Crystal & Symmetry & Functional & Result \\
\hline
Th(NO3)2(OH)2·2H2O & C2/c & r2SCAN+rVV10 & G 20.1 GPa; Young's modulus of elasticity 52.1 GPa; lateral contraction ratio ν 0.30; D$_{calc}$ 3.97 g/cc; K 38.4 GPa; elastic anisotropy (universal index) 0.96 \\
tetragonal LaZn$_2$Ga$_2$ & I4/mmm & r2SCAN & G 44.6 GPa; Young's modulus of elasticity 113 GPa; lateral contraction ratio ν 0.26; D$_{calc}$ 6.96 g/cc; K 78.3 GPa; elastic anisotropy (universal index) 0.36 \\
rhombohedral Ti$_5$In$_2$C$_3$ & R-3m & r2SCAN & G 116 GPa; Young's modulus of elasticity 277 GPa; lateral contraction ratio ν 0.20; D$_{calc}$ 5.98 g/cc; K 150 GPa; elastic anisotropy (universal index) 0.09 \\
trigonal LaScPt$_2$Sn$_2$ & P-3m1 & r2SCAN & G 43.1 GPa; Young's modulus of elasticity 114 GPa; lateral contraction ratio ν 0.32; D$_{calc}$ 10 g/cc; K 100 GPa; elastic anisotropy (universal index) 0.91 \\
Ca2Al5 & C2/m & r2SCAN & G 38.9 GPa; Young's modulus of elasticity 94.7 GPa; lateral contraction ratio ν 0.22; D$_{calc}$ 2.36 g/cc; K 55.3 GPa; elastic anisotropy (universal index) 0.25 \\
rhombohedral K$_4$ZnF$_6$ & R-3c & r2SCAN & G 20 GPa; Young's modulus of elasticity 51 GPa \\
monoclinic Y$_4$Ni$_2$GaGe$_4$ & C2/m & r2SCAN & G 60 GPa; Young's modulus of elasticity 148 GPa \\
Ti3VC2As2 & P3m1 & r2SCAN & G 86.8 GPa; Young's modulus of elasticity 226 GPa; lateral contraction ratio ν 0.30; D$_{calc}$ 5.95 g/cc; K 189 GPa; elastic anisotropy (universal index) 2.0 \\
triclinic C$_{15}$H$_{11}$BrO$_2$S & P-1 & r2SCAN+rVV10 & G 4.2 GPa; Young's modulus of elasticity 11.4 GPa; lateral contraction ratio ν 0.35; D$_{calc}$ 1.77 g/cc; K 11.5 GPa; elastic anisotropy (universal index) 8.4 \\